First-principles data

When rhombohedral LiWCl6 (space group R3) is calculated with r2SCAN, the unit cell volume (hexagonal axes) is 597.6 Å³ and the number of formula units Z is 3.
When orthorhombic Nb2NiB3 (space group Fmmm) is calculated with r2SCAN, the unit cell volume is 495.8 Å³ and the number of formula units Z is 8.